r2SCAN run on Y2Hf2O5S2 (I4/mmm) finished: electrons per atom (filled shells, Y 4d) = 1.5, band centre from the valence band top (filled shells, Y 4d) = -3.42 eV, electrons per atom (filled shells, Hf 5d) = 1.8, band centre from the valence band top (filled shells, Hf 5d) = -4.70 eV, electrons per atom (filled shells, O 2p) = 4.9, band centre from the valence band top (filled shells, O 2p) = -3.86 eV
r2SCAN run on NiPtCuSn (Pmmm, no. 47) finished: colour CIELAB (L*) = 80, colour CIELAB (a*) = -1, colour CIELAB (b*) = 4, colour CIELAB (C*) = 4